Hf₄AlPC₂ (P-6m2) / PBEsol (remark: without LO-TO splitting) / highest phonon wavenumber at q = 0 (without LO–TO splitting) 573 cm-1
InAl₂N₃ (I-4m2), uniaxial [110] strain of -1.5% / r²SCAN (remark: without LO-TO splitting) / highest phonon wavenumber at q = 0 (without LO–TO splitting) 747 cm-1
ordered Ga₀.₂Al₀.₈As (I-4m2) / r²SCAN (remark: without LO-TO splitting) / highest phonon wavenumber at q = 0 (without LO–TO splitting) 396 cm-1
ZrTe (P4/nmm), +2.4% biaxial strain in the (001) plane, other dimensions held / optB88-vdW (remark: without LO-TO splitting) / highest phonon wavenumber at q = 0 (without LO–TO splitting) 188 cm-1
InAl3As4 (P-43m) / r²SCAN (remark: without LO-TO splitting) / highest phonon wavenumber at q = 0 (without LO–TO splitting) 368 cm-1
UV2 (Fd-3m), +4.5% uniaxial strain along [001] / MACE-MPA-0 (machine-learned potential) (remark: without LO-TO splitting) / highest phonon wavenumber at q = 0 (without LO–TO splitting) 227 cm-1
Rb₄HCl₂Br (P2/m) / PBEsol+D3(BJ) (remark: without LO-TO splitting) / highest phonon wavenumber at q = 0 (without LO–TO splitting) 478 cm-1
ZnCd3Te4 (P3m1) / PBEsol (remark: without LO-TO splitting) / highest phonon wavenumber at q = 0 (without LO–TO splitting) 180 cm-1